Simulation summary

formula & symmetry & method & remark & total spin moment [μB per formula unit] \\
\hline
LaFeCoC2 & I-4m2 & r²SCAN & - & 0.00 \\
layered perovskite Sr2RuO4 & - & optB86b-vdW & - & 0.00 \\
In12Ga11Ge2P23 & P3m1 & r²SCANh & - & 0.00 \\
TaMoN2 & P63/mmc & PBE & - & 0.00 \\
Ge4Se & Immm & r²SCAN & - & 0.00 \\
Fe3V2O8 & P-1 & r²SCAN+U & - & 3.00 \\
NiIr2Zn2Ge2 & P4/mmm & r²SCAN & - & 0.00 \\
VPd6Sb & P4/mmm & r²SCAN & - & 0.00 \\
Os2Pt & Cmcm & r²SCAN & - & 0.00 \\
KMnN2 & Pnma & r²SCAN & - & 0.00 \\
AgHg2InTe4 & I-42m & r²SCAN & - & 0.00 \\
V4SiTe8 & F-43m & LDA & doubtful: the run may have ended in a false, metastable or unconverged electronic or spin state & 3.20 \\